Simulation summary

GaAl3O6 (R3); BLYP; unit-cell volume (hexagonal axes, 30 atoms) 278.4 Å³
Cu₂PbSnSe₄ (I4̄); GGA-PBE; volume of the unit cell 442.0 Å³; number of formula units Z 2
NiAs-type nickel selenide; SevenNet-l3i5 (machine-learned potential); unit-cell volume 61.59 Å³; number of formula units Z 2; volume per atom 15.40 Å³
B₄Al₃Sb₄As₃ (Imm2); PET-OMat-S (machine-learned potential); cell volume V (Z = 2) 580.5 Å³
orthorhombic lanthanum scandate; GGA-PBEsol; unit cell volume 262.1 Å³; number of atoms in the cell 20
YRh₂NiB (P4/mmm); r²SCAN; volume of the unit cell (5 atoms) 69.40 Å³
Ti₂Co₂NiSi₄ (P3̄m1); GGA-PBEsol; unit-cell volume 122.2 Å³; number of formula units Z 1; volume per atom 13.58 Å³
Zr₂CN (P4/mmm); DFT-LDA; volume of the unit cell 48.17 Å³; number of formula units Z 1
Rh₅Pt₂ (I4/mmm); r²SCAN; unit cell volume (14 atoms) 198.5 Å³
Zn₂₉PtTe₂₄S₆ (C2); HSEsol; unit cell volume (Z = 2) 3115 Å³
Ti₃Cu₂Ga₄ (C2/m); r²SCAN; unit cell volume 263.7 Å³; number of formula units Z 2
Hf₃TiO₈ (Amm2); GGA-PBE; volume of the conventional unit cell (24 atoms) 267.1 Å³
Cu₅Co₂O₇ (C2/m); r2SCAN+U; unit cell volume 285.3 Å³; number of atoms in the cell 28
BaSrZrNbO₆ (F4̄3m); r²SCAN; unit-cell volume (40 atoms) 560.5 Å³
Na₆LiAuS₄ (C2/m); PET-MAD-S 1.6 (machine-learned potential); volume of the unit cell 546.0 Å³; number of atoms in the cell 24
LaY₂Ge₂Te (Pmmn); r²SCAN; conventional cell volume (Z = 2) 320.9 Å³
HfScMn₄Al₈ (P4/mmm); MACE-MPA-0 (machine-learned potential); unit cell volume 210.5 Å³; number of atoms in the cell 14
BaCaTe₂ (I4₁/amd); r2SCAN+rVV10; volume of the conventional unit cell 605.9 Å³; number of formula units Z 4
Zr2PbGeS6Se2 (Cm); HSE06+D3(BJ); cell volume V 531.7 Å³; number of atoms in the cell 24
SrCd₂Cl₆ (C2/m); r²SCAN; unit-cell volume (18 atoms) 520.7 Å³
Ba₄SbI₅ (C2/m); r²SCAN; cell volume V (20 atoms) 1037 Å³; volume per atom 51.85 Å³
Pt3Pd5Si8 (Cm); PET-OMat-S (machine-learned potential); volume of the unit cell (32 atoms) 485.8 Å³
CsInGe (P4/nmm); r²SCAN; unit-cell volume (Z = 2) 201.7 Å³; volume per atom 33.62 Å³
Ag₃Cl₅ (C2/m); vdW-DF2; unit-cell volume 425.6 Å³; number of formula units Z 2
Y5Si2 (P21/m); r²SCAN; volume of the unit cell (Z = 2) 394.8 Å³
Mo5Be2B4 (Cmmm); r²SCAN; volume of the unit cell (Z = 2) 224.4 Å³
YRu₂GeP (I4mm); HISS; volume of the unit cell 161.8 Å³; number of atoms in the cell 10
Ta₄CoSi (P4/nbm); r²SCAN; volume of the unit cell 188.5 Å³; number of formula units Z 2
Hg₃MoN₄ (Pmn2₁); r²SCAN; cell volume V (16 atoms) 254.5 Å³
Pb₃Si₂O₇ (R3̄c); r²SCAN; conventional cell volume (hexagonal axes, Z = 18) 3510 Å³
spinel manganese ferrite (Fd3̄m); r2SCAN+U; cell volume (Z = 8) 621.0 Å³
Sr2AlGe3 (Fmmm); r²SCAN; volume of the unit cell (Z = 8) 1225 Å³; volume per atom 25.53 Å³